DFT results

Crystal	Symmetry	Case	Functional	Remark	Result	expt.
MnAlO3	Pnma	-	r²SCAN	-	theoretical density 4.44 g cm⁻³; signed distance to the hull of all other phases (positive above) 48 meV/atom; E_coh 5.71 eV atom⁻¹	-
Nb2VS4	Pnnm	-	r²SCAN	-	theoretical density 5.01 g cm⁻³; signed distance to the hull of all other phases (positive above) -4 meV/atom; E_coh 5.56 eV atom⁻¹; density of states at the Fermi level 0.08 per eV per atom	-
a-HfO2–La2O3–Al2O3–BaO (51.4 mol% HfO2, 21.5 mol% La2O3, 17.4 mol% Al2O3, 9.7 mol% BaO)	-	-	r²SCAN+rVV10	a learned potential made the glass	mass per unit volume 6.77 g cm⁻³	-
LaAgIn6	P4/mmm	-	r²SCAN	-	theoretical density 7.37 g cm⁻³	-
BaCu2O3	I4_1/amd	-	r²SCAN+U	-	theoretical density 6.01 g cm⁻³	-
SnPbSi	Imm2	-	r²SCAN	-	theoretical density 6.234 g cm⁻³; average distance from each atom to its closest neighbor 2.677 angstrom; lattice parameter along the a axis 4.354 angstrom; unit-cell parameter b 4.471 angstrom; cell length c 19.37 angstrom; average distance from the Pb site to its 4 nearest neighbors 2.824 angstrom	-
Ni38Co30Fe20B12 metallic glass (at.%)	-	-	r²SCAN	a learned potential made the glass; some cells are partly ordered	mass per unit volume 8.35 g cm⁻³	-
Ra5Pb2Te4	I4/mmm	-	optB86b-vdW	-	theoretical density 6.99 g cm⁻³; signed distance to the hull of all other phases (positive above) 34 meV/atom; density of states at the Fermi level 0.24 per eV per atom	-
Ba3Sr2Ca	Cmmm	-	r²SCAN	-	theoretical density 2.97 g cm⁻³	-
GaInP2	P3m1	-	GGA-PBEsol	-	theoretical density 4.508 g cm⁻³; average distance from each atom to its closest neighbor 2.419 angstrom; lattice parameter along the a axis 3.986 angstrom; cell length c 13.19 angstrom; average distance from the In site to its 4 nearest neighbors 2.504 angstrom	-
amorphous Si58Ta28Al14 oxynitride with 22% N	-	-	a learned potential	-	mass per unit volume 4.048 g cm⁻³; total atom concentration 69.998 atoms/nm³; mean coordination number (CN) of cations 4.293	-
Fe2AlB2	Pbam	-	r²SCAN	-	theoretical density 5.98 g cm⁻³; signed distance to the hull of all other phases (positive above) -58 meV/atom; E_coh 5.38 eV atom⁻¹; density of states at the Fermi level 0.11 per eV per atom	-
Sc5SiS4	I4/m	-	r²SCAN	-	theoretical density 3.46 g cm⁻³; signed distance to the hull of all other phases (positive above) 2 meV/atom; E_coh 5.54 eV atom⁻¹; density of states at the Fermi level 0.40 per eV per atom	-
Hg6Cd	P4/mmm	-	r²SCAN	-	theoretical density 11.51 g cm⁻³; E_coh 0.51 eV atom⁻¹; density of states at the Fermi level 0.26 per eV per atom	-
C6H4BrAsO2	P1	at 2 GPa	HSE06+D3	-	theoretical density 2.550 g cm⁻³; average distance from each atom to its closest neighbor 1.241 angstrom; average distance from the As site to its 3 nearest neighbors 2.014 angstrom	-
a-ZrO2–TiO2–HfO2 (67 mol% ZrO2, 21 mol% TiO2, 12 mol% HfO2)	-	-	r²SCAN+rVV10	a learned potential made the glass	mass per unit volume 5.66 g cm⁻³	-
CaBi3Ge3Sb5O24	P3	-	r²SCAN	-	theoretical density 6.68 g cm⁻³; signed distance to the hull of all other phases (positive above) 14 meV/atom; E_coh 4.53 eV atom⁻¹	-
Al2O(P2O7)	C2/c	-	r²SCAN	-	theoretical density 2.78 g cm⁻³; signed distance to the hull of all other phases (positive above) 88 meV/atom; E_coh 5.83 eV atom⁻¹	Al2O(P2O7) (phase not stated): density 2.59 g/cm³ (298 K, hexagonal)
Ta6Co16Ge7	Fm-3m	-	r²SCAN	-	theoretical density 11.61 g cm⁻³; signed distance to the hull of all other phases (positive above) 94 meV/atom; E_coh 5.40 eV atom⁻¹; density of states at the Fermi level 0.54 per eV per atom	-
GeS3	Pna2_1	-	r²SCAN	-	theoretical density 2.72 g cm⁻³; E_coh 3.40 eV atom⁻¹	GeS3 (amorphous): density 2.5 g/cm³
a-In2O3–SnO2–Al2O3–ZnO (37.3 mol% In2O3, 41.8 mol% SnO2, 11.9 mol% Al2O3, 9 mol% ZnO)	-	-	r²SCAN+rVV10	a learned potential made the glass	mass per unit volume 6.21 g cm⁻³	-
a-Si24Te26Se50 (at.%)	-	-	r²SCAN+rVV10	a learned potential made the glass	mass per unit volume 4.00 g cm⁻³	-
a-Ge5Sb17Te23Se55 (at.%)	-	-	r²SCAN+rVV10	-	density (d) 5.075 g cm⁻³; modulus of elasticity in tension 17.861 GPa; average bond length d_avg 2.595 angstrom	-
a-Nb2O5–TeO2 (5.8 mol% Nb2O5, 94.2 mol% TeO2)	-	-	r²SCAN+rVV10	a learned potential made the glass	mass per unit volume 5.44 g cm⁻³	-